First-principles data

## GeBi2Te4 on In2Se3-tet
HSE06 with r2SCAN's spin-orbit shift results
calculated E<sub>g</sub>(bottom layer): 1.50 eV

## TeO2 on MoO3
HSE06 with r2SCAN's spin-orbit shift results
remark: unreliable, as it has next to no gap
calculated E<sub>g</sub>(bottom layer): 3.04 eV
calculated E<sub>g</sub>(top layer): 3.67 eV

## Bi<sub>2</sub>Se<sub>3</sub>/WSTe bilayer
HSE06 with r2SCAN's spin-orbit shift results
remark: unreliable, as it has next to no gap
calculated E<sub>g</sub>(bottom layer): 1.65 eV
calculated E<sub>g</sub>(top layer): 0.915 eV

## YOI/Cu<sub>2</sub>WS<sub>4</sub> bilayer
HSE06 with r2SCAN's spin-orbit shift results
calculated E<sub>g</sub>(bottom layer): 2.48 eV
calculated E<sub>g</sub>(top layer): 4.44 eV

## CH/ZrS<sub>2</sub> bilayer
HSE06 with r2SCAN's spin-orbit shift results
remark: unreliable, as it has next to no gap
calculated E<sub>g</sub>(bottom layer): 1.98 eV
calculated E<sub>g</sub>(top layer): 4.32 eV

## MoSi<sub>2</sub>N<sub>4</sub>/GaS bilayer
HSE06 with r2SCAN's spin-orbit shift results
calculated E<sub>g</sub>(bottom layer): 3.297 eV
calculated E<sub>g</sub>(top layer): 2.396 eV